Calculations on Sb on Te's site in Ca3Zn3Te2O12 (Ia-3d) with r2SCAN with HSE06 band edges (remark: further charges may be stable) yield a number of unpaired electrons in the 0 charge state of 1 and a number of unpaired electrons in the -1 charge state of 0.00. Calculations on a Ti dopant on an Al site (TiAl) in orthorhombic Ba<sub>2</sub>Al<sub>2</sub>O<sub>5</sub> (Imma) (at (0, 0, 0), Wyckoff 4a) with r2SCAN with HSE06 band edges (remark: The perfect crystal gains by a distortion that a defect or a carrier set off in another calculation, so it is probably unstable at 0 K, and these numbers are for the undistorted form; Its formation energy is below zero at every Fermi level, so either the crystal takes up this defect in bulk, or a competing phase that would limit it isn't listed) yield a number of unpaired electrons in the +1 charge state of 0.00, a number of unpaired electrons in the 0 charge state of 1 and a number of unpaired electrons in the -1 charge state of 2. Calculations on a Ti vacancy (VTi) in monoclinic SrTiSiO<sub>5</sub> (C2/c) with r2SCAN with HSE06 band edges (remark: further charges may be stable) yield a number of unpaired electrons in the +3 charge state of 1, a number of unpaired electrons in the +2 charge state of 0.00, a number of unpaired electrons in the +1 charge state of 1 and a number of unpaired electrons in the -4 charge state of 0.00. Calculations on a C dopant on an O site (CO) in hexagonal Bi<sub>2</sub>Si<sub>3</sub>O<sub>9</sub> (P6<sub>3</sub>/m) (atomic position 12i: 0.08, 0.66, 0.61) with r2SCAN with HSE06 band edges yield a number of unpaired electrons in the +4 charge state of 0.00, a number of unpaired electrons in the +2 charge state of 0.00, a number of unpaired electrons in the +1 charge state of 1, a number of unpaired electrons in the -1 charge state of 1 and a number of unpaired electrons in the -2 charge state of 0.00. Calculations on N on S's site in KCuS (Pnma) with r2SCAN+rVV10 with HSE06 band edges yield a number of unpaired electrons in the +1 charge state of 0.00, a number of unpaired electrons in the 0 charge state of 1 and a number of unpaired electrons in the -1 charge state of 0.00. Calculations on Se on As's site in B6As (R-3m) with r2SCAN with HSE06 band edges (remark: further charges may be stable) yield a number of unpaired electrons in the +1 charge state of 0.00 and a number of unpaired electrons in the 0 charge state of 1. Calculations on a S antisite on the Si site (SSi) in monoclinic Cu<sub>2</sub>SiS<sub>3</sub> with r2SCAN with HSE06 band edges yield a number of unpaired electrons in the 0 charge state of 0.00, a number of unpaired electrons in the -1 charge state of 1 and a number of unpaired electrons in the -2 charge state of 0.00. Calculations on a Mn dopant on a Pt site (MnPt) in orthorhombic PtF<sub>4</sub> (platinum tetrafluoride) (Fdd2) with r2SCAN with HSE06 band edges yield a number of unpaired electrons in the 0 charge state of 3 and a number of unpaired electrons in the -1 charge state of 4. Calculations on a C dopant on an O site (CO) in triclinic SrWON<sub>2</sub> (P1) (at (0.25, 0.75, 0.27), Wyckoff 1a) with r2SCAN with HSE06 band edges yield a number of unpaired electrons in the +4 charge state of 0.00, a number of unpaired electrons in the +3 charge state of 1 and a number of unpaired electrons in the -2 charge state of 0.00. Calculations on a native O interstitial (O<sub>i</sub>) in calcium ferrite-type strontium indate with r2SCAN with HSE06 band edges (remark: further charges may be stable) yield a number of unpaired electrons in the +2 charge state of 0.00, a number of unpaired electrons in the +1 charge state of 1, a number of unpaired electrons in the 0 charge state of 0.00 and a number of unpaired electrons in the -2 charge state of 0.00. Calculations on an interstitial Fe atom (Fe<sub>i</sub>) in 4H-silicon carbide (P6<sub>3</sub>mc) with r2SCAN with HSE06 band edges yield a number of unpaired electrons in the +2 charge state of 0.00, a number of unpaired electrons in the 0 charge state of 2, a number of unpaired electrons in the -1 charge state of 1 and a number of unpaired electrons in the -2 charge state of 0.00. With r2SCAN with HSE06 band edges, we obtain for an In vacancy (VIn) in tetragonal CuInSiS<sub>4</sub> (I-4) (remark: further charges may be stable) a number of unpaired electrons in the +1 charge state of 0.00, a number of unpaired electrons in the -1 charge state of 0.00, a number of unpaired electrons in the -2 charge state of 1 and a number of unpaired electrons in the -3 charge state of 0.00. Calculations on an interstitial H atom (H<sub>i</sub>) in hexagonal AgCuAl<sub>2</sub>O<sub>4</sub> (P-6m2) with r2SCAN with HSE06 band edges yield a number of unpaired electrons in the +1 charge state of 0.00, a number of unpaired electrons in the 0 charge state of 1 and a number of unpaired electrons in the -1 charge state of 0.00. Calculations on a Mg dopant on an Ac site (MgAc) in monoclinic Ac<sub>3</sub>Si<sub>2</sub>S<sub>8</sub>I (C2/c) (8f site, fractional coordinates 0.2, 0.38, 0.68) with r2SCAN+rVV10 with HSE06 band edges yield a number of unpaired electrons in the +1 charge state of 0.00, a number of unpaired electrons in the 0 charge state of 1 and a number of unpaired electrons in the -1 charge state of 0.00. Calculations on a Mg vacancy (VMg) in cubic MgCd<sub>7</sub>Te<sub>8</sub> (F-43m) with r2SCAN+rVV10 with HSE06 band edges (remark: further charges may be stable) yield a number of unpaired electrons in the 0 charge state of 0.00, a number of unpaired electrons in the -1 charge state of 1 and a number of unpaired electrons in the -2 charge state of 0.00. With r2SCAN with HSE06 band edges, we obtain for an O vacancy (VO) in T-yttrium tantalate (remark: further charges may be stable) a number of unpaired electrons in the +2 charge state of 0.00, a number of unpaired electrons in the +1 charge state of 1 and a number of unpaired electrons in the 0 charge state of 0.00.